First-principles data

formula	symmetry	theory	result
SnPb2SrTe4	P4/mmm	DFT (PBEsol)	conventional cell volume (8 atoms) 269.5 Å³; volume per atom 33.69 Å³
L10 CuNi	P4/mmm	DFT (PBE)	conventional cell volume 22.71 Å³; number of formula units Z 1
Ga3BiN4	Pmm2	MS-B86bl	conventional cell volume (Z = 1) 107.7 Å³; volume per atom 13.47 Å³
Zn2Cd3MgS6	P31m	MACE-MPA-0+D3(BJ) (machine-learned potential)	conventional cell volume (12 atoms) 272.9 Å³
InAg9Mg2La2	C222	r2SCAN meta-GGA	conventional cell volume 579.0 Å³; number of atoms in the cell 28
InAgBa2P2F2	P-4m2	HSE06 hybrid DFT	conventional cell volume (Z = 1) 176.5 Å³
K8Sb2Se	P3m1	r2SCAN meta-GGA	conventional cell volume 425.0 Å³; number of formula units Z 1
MnLiRb2F6	Fm-3m	DFT (PBEsol)	conventional cell volume (Z = 4) 544.0 Å³
InAl2As2Bi	P3m1	SevenNet-0 (machine-learned potential)	conventional cell volume (6 atoms) 172.2 Å³
RbTlFe2O4	R-3	r2SCAN+U	conventional cell volume (hexagonal axes) 793.4 Å³; number of formula units Z 6; volume per atom 16.53 Å³
BaAg2CuF6	P21/c	r2SCAN meta-GGA	conventional cell volume (Z = 2) 312.0 Å³
MoTa3	P21/m	PET-OMAD-S (machine-learned potential)	conventional cell volume 136.0 Å³; number of formula units Z 2; volume per atom 17.01 Å³
Al3PAs2	I-4m2	MACE-MPA-0 (machine-learned potential)	conventional cell volume 269.2 Å³; number of formula units Z 2
V2O3F	Pc	r2SCAN+U	conventional cell volume (Z = 2) 123.4 Å³
Ir4ZrHf3Ca2	C222	DFT (PBEsol)	conventional cell volume 431.6 Å³; number of formula units Z 2
In5RhYb	P4/mmm	r2SCAN meta-GGA	conventional cell volume 159.1 Å³; number of atoms in the cell 7; volume per atom 22.73 Å³
P	R-3m	r2SCAN+rVV10	conventional cell volume (hexagonal axes) 430.4 Å³; number of atoms in the cell 27
TiTa3C4	Pm-3m	r2SCAN meta-GGA	conventional cell volume (Z = 1) 87.12 Å³
GaMg2N	R-3m	HSE06 hybrid DFT	conventional cell volume (hexagonal axes, Z = 3) 189.2 Å³; volume per atom 15.76 Å³
Mn4Ta2O9	P-3c1	r2SCAN+U	conventional cell volume 352.2 Å³; number of atoms in the cell 30
RhKRb2F6	Fm-3m	HSE06 hybrid DFT	conventional cell volume 721.9 Å³; number of formula units Z 4
ThCu2Sb2	P-3m1	DFT (PBEsol)	conventional cell volume 113.3 Å³; number of atoms in the cell 5; volume per atom 22.65 Å³
Nb2TiCN2	I4mm	DFT-LDA	conventional cell volume (Z = 2) 123.9 Å³
Ga2Rh3Mg	P-3m1	r2SCAN meta-GGA	conventional cell volume 82.38 Å³; number of formula units Z 1; volume per atom 13.73 Å³
Nb4Hf	R-3m	DFT (PBEsol)	conventional cell volume (hexagonal axes, Z = 3) 272.7 Å³
KAsSeS	P1	rev-vdW-DF2	conventional cell volume 229.4 Å³; number of atoms in the cell 8
CdKF2Br	P4/mmm	PET-MAD-S 1.6 (machine-learned potential)	conventional cell volume (5 atoms) 109.1 Å³
Ti8Sn	I4/mmm	DFT (PBEsol)	conventional cell volume (18 atoms) 306.6 Å³
SmS	Fm-3m	MACE-MPA-0 (machine-learned potential)	conventional cell volume 182.3 Å³; number of formula units Z 4
SiGe4C	P3m1	GFN1-xTB (tight binding)	conventional cell volume 122.1 Å³; number of formula units Z 1; volume per atom 20.35 Å³
RhCu2Ba2O6	R-3m	r2SCAN meta-GGA	conventional cell volume (hexagonal axes) 466.9 Å³; number of atoms in the cell 33
GeSb4Te4	P-3m1	r2SCAN+rVV10	conventional cell volume 277.5 Å³; number of formula units Z 1